r2SCAN run on HgCd2 (I4/mmm) finished: formation energy = 0.00 eV/atom
r2SCAN run on tetragonal MgZnSi₂P₄ (I4̄) finished: electrons per atom (filled shells, Zn 3d) = 10, band centre from the valence band top (filled shells, Zn 3d) = -6.57 eV, electrons per atom (filled shells, Si 3p) = 2.4, electrons per atom (filled shells, P 3p) = 4.2, band centre from the valence band top (filled shells, P 3p) = -2.66 eV
r2SCAN run on orthorhombic Sc₂Zn₃Al (Fmmm) finished: mean Bader charge (Sc) = 1.46 e, mean Bader charge (Zn) = -1.02 e, mean Bader charge (Al) = 0.14 e
r2SCAN run on triclinic Cu₈FeGa₇O₁₆ (P1) finished: bulk modulus = 107 GPa